Ir$_{2}$Si/Si(100) Schottky junction, with interfacial Sn by r²SCAN with HSE06 band edges (remark: this method failed its lab check) => Schottky barrier Φ$_{n}$ 0.61 eV, Schottky barrier Φ$_{p}$ 0.51 eV
tetragonal AlInAs$_{2}$(100) [zincblende (110)] contacted by cubic V(110) by r²SCAN+rVV10 with HSE06 band edges (remark: this method failed a lab check: a barrier's change between two metals on one substrate) => Schottky barrier Φ$_{n}$ 0.26 eV, Schottky barrier Φ$_{p}$ 1.13 eV